With HSE06, we obtain for WTeO5 [P21] a computed E$_g$^dir of 3.60 eV.